Crystal & Symmetry & Case & Method & Remark & Result \\
\hline
Mg8RhPd2 & Immm & - & r2SCAN & - & ε′(633 nm) -9.7; imaginary part of the dielectric function at 633 nm 12 \\
LaBiIn2Se4 & P2/m & - & r2SCAN+rVV10 & - & elastic stiffness constant C$_{11}$ 69.4 GPa; elastic stiffness constant C$_{12}$ 21.9 GPa; elastic stiffness constant C$_{13}$ 30.1 GPa; elastic stiffness constant C$_{22}$ 71.3 GPa; elastic stiffness constant C$_{23}$ 28.8 GPa; elastic stiffness constant C$_{33}$ 51.4 GPa \\
substitutional B on Ge or Si sites at the Si$_{0.5}$Ge$_{0.5}$/Si(001) interface & - & 1.69×10¹⁴ per cm² & HSE06 & the alloy is an ordered stand-in & ΔE$_{seg}$ (bulk Si → interface) -0.19 eV; impurity segregation energy (interface minus bulk Si$_{0.5}$Ge$_{0.5}$) 0.07 eV; partitioning energy (bulk Si$_{0.5}$Ge$_{0.5}$ minus bulk Si) -0.26 eV \\
monoclinic Cu$_{2}$MgSiSeS$_{3}$ & Cm & (001)-oriented surface, half a plane of Cu termination above 2 S, from the bulk band edges & r2SCAN & - & CBM depth below vacuum 3.03 eV \\
orthorhombic Mn$_{2}$InO$_{5}$ & Pbam & - & r2SCAN+U & - & ΔE$_{hull}$ 6 meV per atom; theoretical density 5.89 g/cm³ \\
orthorhombic ordered ScIn$_{0.5}$Al$_{2.5}$ & Amm2 & - & r2SCAN & - & closest Al–Al contact distance 2.79 Å; closest In–Al contact distance 2.86 Å; closest Sc–Al contact distance 2.89 Å \\
Sr2IrSi2 & C2/m & - & r2SCAN & - & elastic stiffness constant C$_{11}$ 60.9 GPa; elastic stiffness constant C$_{12}$ 39.3 GPa; elastic stiffness constant C$_{13}$ 28.7 GPa; elastic stiffness constant C$_{22}$ 132 GPa; elastic stiffness constant C$_{23}$ 30.6 GPa; elastic stiffness constant C$_{33}$ 140 GPa \\
cubic Rb$_{2}$AgCrCl$_{6}$ & Fm$\bar{3}$m & - & r2SCAN+U+rVV10 & - & Rb 4p orbital occupancy per atom 6.0; centroid of the occupied Rb 4p PDOS (E$_{VBM}$ = 0) -9.15 eV; Ag 4d orbital occupancy per atom 9.8; centroid of the occupied Ag 4d PDOS (E$_{VBM}$ = 0) -1.81 eV; Cr 3d orbital occupancy per atom 4.5; centroid of the occupied Cr 3d PDOS (E$_{VBM}$ = 0) -2.22 eV \\